DFT results

v2-sregTM predicts that BaMn2SbAs (space group I4mm) (remark: not the ground state) has a net moment per formula unit of 4.38 μB.